Computed values

[r²SCAN] AgGa6Al12 in R-3, no. 148: E_hull = 119 meV atom⁻¹, cohesive energy (E_coh) = 3.20 eV/atom, D(EF) = 0.37 per eV per atom, γ_bare = 16.5 mJ/(mol K²), ρ = 4.26 g/cc
[r²SCAN] Co2Ni5Pd4 in C2/m, no. 12: E_hull = 48 meV atom⁻¹, cohesive energy (E_coh) = 4.44 eV/atom, D(EF) = 0.90 per eV per atom, γ_bare = 23.3 mJ/(mol K²), ρ = 10.26 g/cc
[r²SCAN] Ca6MgGa5 in Cmmm, no. 65: E_hull = 58 meV atom⁻¹, cohesive energy (E_coh) = 2.79 eV/atom, D(EF) = 0.47 per eV per atom, γ_bare = 13.2 mJ/(mol K²), ρ = 3.38 g/cc
[r²SCAN] Sr2RhPdZn in Imm2, no. 44: E_hull = 0.0 meV atom⁻¹, cohesive energy (E_coh) = 3.43 eV/atom, D(EF) = 0.35 per eV per atom, γ_bare = 4.15 mJ/(mol K²), ρ = 6.44 g/cc